Computed values

At the r2SCAN+rVV10 level, Na2CuAl7 (P4mm) (face: (0 0 1)) (remark: with most of the surface rearranged) shows an area fraction of {001} facets in the Wulff shape of 10 %.